Computed values

We ran N12 on LaSc2Zn [P4mm] and found that its unit-cell volume is 98.24 Å³ and its number of atoms in the cell is 4.
When Ag1 Au1 Cu2 Sn2 [#107] is calculated with PET-OMat-S (machine-learned potential), the volume of the conventional unit cell is 224.8 Å³ and the number of atoms in the cell is 12.
When Ca1 O4 Zn3 [#8] is calculated with GGA-PBEsol, the unit cell volume (Z = 2) is 208.8 Å³.
When Ni3 O4 Sr1 [#65] is calculated with r2SCAN+rVV10, the volume of the unit cell (16 atoms) is 203.1 Å³.
When Hg4 Se1 Te3 [#166] is calculated with GGA-PBEsol, the volume of the conventional unit cell (hexagonal axes) is 622.8 Å³ and the number of formula units Z is 3.
We ran MACE-MPA-0 (machine-learned potential) on Ta3SbO10 [Pmm2] and found that its unit cell volume is 199.3 Å³, its number of atoms in the cell is 14 and its volume per atom is 14.24 Å³.
When ordered Hf0.5Ti1.5Rh [#99] is calculated with r²SCAN, the unit-cell volume is 96.36 Å³, the number of atoms in the cell is 6 and the volume per atom is 16.06 Å³.
We ran r²SCAN on CsCl-type LaHg and found that its volume of the unit cell is 59.33 Å³ and its number of formula units Z is 1.
We ran r2SCAN+U on Co2 O10 P3 [#11] and found that its cell volume (Z = 2) is 342.6 Å³ and its volume per atom is 11.42 Å³.
We ran GGA-PBEsol on cubic BaTiO3 and found that its unit cell volume (5 atoms) is 62.97 Å³ and its volume per atom is 12.59 Å³.
We ran PET-OMat-S (machine-learned potential) on Ge1 Si2 [#12] and found that its unit cell volume (12 atoms) is 256.6 Å³ and its volume per atom is 21.38 Å³.
We ran PET-MAD-S 1.6 (machine-learned potential) on Cu2 Ga1 Zr1 [#194] and found that its unit cell volume is 121.0 Å³ and its number of atoms in the cell is 8.
We ran PET-OMAD-S (machine-learned potential) on La5AgS8 [F-43m] and found that its unit-cell volume is 1614 Å³, its number of atoms in the cell is 56 and its volume per atom is 28.82 Å³.
When Cd4S2SeTe [Pm] is calculated with PET-MAD-S 1.6 (machine-learned potential), the unit cell volume is 227.8 Å³ and the number of formula units Z is 1.
When O6 Si2 Sn1 [#5] is calculated with WC, the unit cell volume (Z = 2) is 239.5 Å³.
We ran PET-OMat-S (machine-learned potential) on Al2 B1 P3 [#119] and found that its unit cell volume is 211.0 Å³ and its number of atoms in the cell is 12.